Computed values

KBi2VO6 (R3) by DFT-r2SCAN → cell volume (hexagonal axes, Z = 3) 459.6 Å³
Mg2GeSe4 (Pnma) by r²SCANh → volume of the conventional unit cell 668.9 Å³, number of atoms in the cell 28, volume per atom 23.89 Å³
SnSiO4 (Cc) by DFT-PBE → cell volume (24 atoms) 516.0 Å³
CuPu3S6 (Cmc2_1) by DFT-r2SCAN → volume of the unit cell (Z = 4) 899.6 Å³